Within r2SCAN meta-GGA, K<sub>2</sub>LaYO<sub>4</sub> (C2/m, monoclinic) is found to have a ρ of 4.44 g/cc, an E<sub>hull</sub> (compound itself excluded from the hull) of 16 meV per atom and a cohesive energy (E<sub>coh</sub>) of 5.56 eV/atom.
Within r2SCAN meta-GGA, Mo<sub>2</sub>NiC<sub>2</sub> (I4/mmm, tetragonal) is found to have a ρ of 8.38 g/cc, an E<sub>hull</sub> (compound itself excluded from the hull) of 166 meV per atom, a cohesive energy (E<sub>coh</sub>) of 6.19 eV/atom and a DOS at the Fermi level of 0.67 per eV per atom.
Within r²SCAN+rVV10, Pt<sub>2</sub>Pb (I4/mmm, tetragonal) is found to have a ρ of 16.27 g/cc, a cohesive energy (E<sub>coh</sub>) of 5.16 eV/atom and a DOS at the Fermi level of 0.402 per eV per atom.
UO3 (Cmcm) was studied in r²SCAN+rVV10, where its ρ equals 8.30 g/cc, its E<sub>hull</sub> (compound itself excluded from the hull) equals 101 meV per atom and its cohesive energy (E<sub>coh</sub>) equals 6.78 eV/atom. In the lab, UO3 (α) shows a density of 7.44 g/cm³.
LuPtSn (F-43m) was studied in r2SCAN meta-GGA, where its ρ equals 11.69 g/cc, its E<sub>hull</sub> (compound itself excluded from the hull) equals 11 meV per atom, its cohesive energy (E<sub>coh</sub>) equals 5.54 eV/atom and its DOS at the Fermi level equals 0.82 per eV per atom.
LaIrS<sub>3</sub> (Pnma, orthorhombic) was studied in DFT (PBE), where its ρ equals 7.18 g/cc, its E<sub>hull</sub> (compound itself excluded from the hull) equals 9 meV per atom and its cohesive energy (E<sub>coh</sub>) equals 5.43 eV/atom.
ZrTaB4 (P6/mmm) was studied in r2SCAN meta-GGA, where its ρ equals 9.05 g/cc, its cohesive energy (E<sub>coh</sub>) equals 7.29 eV/atom and its DOS at the Fermi level equals 0.21 per eV per atom.
Within r2SCAN meta-GGA, LiGa (P6<sub>3</sub>/mmc, hexagonal) is found to have a ρ of 4.15 g/cc, a cohesive energy (E<sub>coh</sub>) of 2.46 eV/atom and a DOS at the Fermi level of 0.15 per eV per atom.
Within r²SCAN+rVV10, Ba7PbCl16 (Fm-3m) is found to have a ρ of 3.78 g/cc, an E<sub>hull</sub> (compound itself excluded from the hull) of 21 meV per atom and a cohesive energy (E<sub>coh</sub>) of 4.47 eV/atom.
Within r2SCAN meta-GGA, CuAlO<sub>2</sub> (P4<sub>2</sub>/mmc, tetragonal) is found to have a ρ of 4.08 g/cc, an E<sub>hull</sub> (compound itself excluded from the hull) of 158 meV per atom and a cohesive energy (E<sub>coh</sub>) of 5.42 eV/atom. As measured, CuAlO2 (delafossite, R-3m) has a density of 5.06 g/cm³.
Ba<sub>3</sub>Fe<sub>8</sub>Ge<sub>2</sub>As<sub>6</sub> (Amm2, orthorhombic) was studied in DFT (PBE), where its ρ equals 5.93 g/cc, its E<sub>hull</sub> (compound itself excluded from the hull) equals 105 meV per atom, its cohesive energy (E<sub>coh</sub>) equals 4.07 eV/atom and its DOS at the Fermi level equals 0.61 per eV per atom.
MgTiNbB<sub>6</sub> (P-6m2, hexagonal) was studied in r2SCAN meta-GGA, where its ρ equals 4.72 g/cc, its cohesive energy (E<sub>coh</sub>) equals 6.26 eV/atom and its DOS at the Fermi level equals 0.22 per eV per atom.
Within r2SCAN meta-GGA, ScHf10N12 (P3m1) is found to have a ρ of 12.24 g/cc, a cohesive energy (E<sub>coh</sub>) of 7.28 eV/atom and a DOS at the Fermi level of 0.234 per eV per atom.
Within r2SCAN meta-GGA, BaCo<sub>2</sub>Si<sub>2</sub> (I4/mmm, tetragonal) is found to have a ρ of 5.53 g/cc, an E<sub>hull</sub> (compound itself excluded from the hull) of 24 meV per atom, a cohesive energy (E<sub>coh</sub>) of 4.57 eV/atom and a DOS at the Fermi level of 0.29 per eV per atom.
Cu<sub>3</sub>AlGa<sub>2</sub>O<sub>6</sub> (C2/m, monoclinic) was studied in DFT (PBEsol), where its ρ equals 5.912 g/cc, its average nearest-neighbour interatomic distance equals 1.878 Å, its unit cell dimension a equals 5.081 Å, its cell length b equals 8.802 Å, its lattice parameter c equals 5.937 Å and its lattice parameter β (conventional cell) equals 106.6 °.
Within r2SCAN meta-GGA, KSbTe2 (R-3m) is found to have a ρ of 4.82 g/cc, an E<sub>hull</sub> (compound itself excluded from the hull) of -5 meV per atom and a cohesive energy (E<sub>coh</sub>) of 2.60 eV/atom.